Computed values

Hf2MoO6 (P-1) | r2SCAN+U | formation energy per atom -3.21 eV atom⁻¹